DFT (PBEsol) predicts that In3Al2N5 (space group Cm) has a unit-cell volume of 265.3 Å³, a number of formula units Z of 2 and a volume per atom of 13.26 Å³.